DFT results

When Ti$_{5}$Si$_{2}$Sb (space group I4/mcm, no. 140) is calculated with PBEsol, the G-modulus is 84 GPa and the Young's modulus E is 210 GPa. We ran r²SCAN+rVV10 on Ge$_{3}$SiTe$_{4}$ (space group R3m, no. 160) and found that its G-modulus is 30 GPa and its Young's modulus E is 71 GPa.